Computed values

Zr5TaRh6 (space group C2/m)
functional: r2SCAN
bulk modulus B: 182 GPa

BaGd2PdO5 (space group P4/mbm)
functional: r2SCAN
bulk modulus B: 141 GPa